* O3Ra2Rb2 (space group C2/m): r2SCAN meta-GGA volume of the unit cell 380.3 Å³, number of formula units Z 2, volume per atom 27.16 Å³
* NbRb3Se2Te2 (space group Fmm2): MS1 unit cell volume (32 atoms) 1346 Å³
* Hg2Mg5S4Se3 (space group R3m): PET-MAD-S 1.6+D3(BJ) (machine-learned potential) conventional cell volume (hexagonal axes, 42 atoms) 1041 Å³
* Ga3Y (space group Pm-3m): SCAN conventional cell volume 75.95 Å³, number of formula units Z 1